Calculated properties

1. C17H14Cl2O3 in P-1, No. 2: r2SCAN+rVV10 2p orbital population per C atom (occupied states) 2.7, VBM-referenced center of mass of the occupied C 2p partial DOS -5.41 eV, 1s orbital population per H atom (occupied states) 0.7, VBM-referenced center of mass of the occupied H 1s partial DOS -5.98 eV, 2p orbital population per O atom (occupied states) 4.3, VBM-referenced center of mass of the occupied O 2p partial DOS -4.39 eV
2. Fe5Co6Ir intermetallic in Cmmm, No. 65: r²SCAN 3d orbital population per Fe atom (occupied states) 6.6, iron 3d band centre (filled states only, Fermi level at zero) -3.49 eV, 3d orbital population per Co atom (occupied states) 7.7, cobalt 3d band centre (filled states only, Fermi level at zero) -3.03 eV, 5d orbital population per Ir atom (occupied states) 8.1, iridium 5d band centre (filled states only, Fermi level at zero) -3.79 eV
3. Th8Al4H11 (thorium aluminum hydride) in P-42m, No. 111: r²SCAN 1s orbital population per H atom (occupied states) 1.0, hydrogen 1s band centre (filled states only, Fermi level at zero) -5.17 eV
4. Rb4NaCd3F12 (rubidium sodium cadmium fluoride) in Im-3m, No. 229: r²SCAN 4p orbital population per Rb atom (occupied states) 6.0, rubidium 4p band centre (filled states only, Fermi level at zero) -7.82 eV, 4d orbital population per Cd atom (occupied states) 9.9, cadmium 4d band centre (filled states only, Fermi level at zero) -5.39 eV, 2p orbital population per F atom (occupied states) 5.8, fluorine 2p band centre (filled states only, Fermi level at zero) -1.78 eV